PBEsol+DMFT run on tetragonal MoO2 [P42/mnm, #136], keeping the VO2 lattice finished: electronic heat capacity coefficient γ = 5.511 mJ/(mol K²)
PBEsol+DMFT run on orthorhombic Pt2MoSi3 [Pmc21, #26] finished: electronic heat capacity coefficient γ = 3.072 mJ/(mol K²)